First-principles data

AsCuK2 in Cmcm by r2SCAN+rVV10 shifted to the HSE06 gap => refractive index at long wavelengths 2.47, electronic permittivity 6.09, refractive index at 589 nm 2.92, birefringence at long wavelengths 0.387, birefringence at 589 nm 0.717, onset of direct absorption at 1 per μm 2.28 eV
Mo2NdO8Tl in P4/nnc by r2SCAN shifted to the HSE06 gap => refractive index at long wavelengths 2.09, electronic permittivity 4.37, refractive index at 589 nm 2.15, birefringence at long wavelengths 0.033, birefringence at 589 nm 0.038, Abbe number 25
C7H7BBr2O4 in P-1 by r2SCAN+rVV10 shifted to the HSE06 gap => refractive index at long wavelengths 1.80, electronic permittivity 3.23, refractive index at 589 nm 1.86, birefringence at long wavelengths 0.398, birefringence at 589 nm 0.483, Abbe number 15
C6H2O2Br4 in P21/c by r2SCAN+rVV10 shifted to the HSE06 gap => refractive index at long wavelengths 1.90, electronic permittivity 3.62, refractive index at 589 nm 1.96, birefringence at long wavelengths 0.143, birefringence at 589 nm 0.156, Abbe number 21